Calculated properties

PBE+D3(BJ) gives Ga3InO6 (Cm) a unit cell volume (20 atoms) of 233.4 Å³.
r2SCAN predicts that Hf11N12 (R-3m) has a conventional cell volume (hexagonal axes) of 812.1 Å³ and a number of atoms in the cell of 69.
PBEsol gives In8PN3As4 (R3m) a cell volume V (hexagonal axes, Z = 3) of 1083 Å³.
PET-OMAD-S (machine-learned potential) predicts that Al3B3N4P2 (Cm) has a volume of the conventional unit cell (24 atoms) of 298.2 Å³.
r2SCAN predicts that Cu2CaSiTe4 (I-42m) has a unit cell volume (Z = 2) of 472.6 Å³.
r2SCAN predicts that MoRe4Ta2 (C2/m) has a unit cell volume of 219.7 Å³ and a number of atoms in the cell of 14.
HSE06 predicts that Ga2Ti6Se (Fm-3m) has a conventional cell volume (Z = 4) of 633.4 Å³.
r2SCAN+U gives CrSrKF6 (P63) a volume of the unit cell (Z = 2) of 243.0 Å³ and a volume per atom of 13.50 Å³.
r2SCAN+rVV10 gives Sr2PbSnSe4 (P2/m) a unit cell volume of 235.8 Å³ and a number of atoms in the cell of 8.
HSE06 predicts that Mn3Se2S4 (P3m1) has a volume of the unit cell (Z = 1) of 205.0 Å³.
PBEsol gives Ti2Ge2N (P63/mmc) a volume of the unit cell of 136.5 Å³ and a number of atoms in the cell of 10.
LAK predicts that ZrHf2Y (P-6m2) has a unit cell volume of 104.0 Å³ and a number of formula units Z of 1.